Calculated properties

Compound  Symmetry  Theory  Result
ZnMg3Si2O8  R-3m  rigid-ion Morse (force field)  unit cell volume (hexagonal axes) 403.3 Å³; number of atoms in the cell 42
Cu4AuRh  Pmmm  PET-OMat-S (machine-learned potential)  unit cell volume (Z = 1) 79.90 Å³
Ba2Cu(AsO4)2  C2/m  r2SCAN+U  unit cell volume 448.8 Å³; number of formula units Z 2
SnSe2 (tin diselenide)  Fdd2  PBEsol  unit cell volume (Z = 8) 726.4 Å³; volume per atom 30.27 Å³
Zn2AgBO4  I-42m  r2SCAN  unit cell volume (Z = 2) 166.1 Å³; volume per atom 10.38 Å³
Zn5AuPt2  I4/mmm  r2SCAN  unit cell volume 233.9 Å³; number of atoms in the cell 16
Tb19As7Se18  P1  r2SCAN+rVV10  unit cell volume 1213 Å³; number of formula units Z 1
IrRhBa2N2  P4/mmm  r2SCAN  unit cell volume 129.1 Å³; number of atoms in the cell 6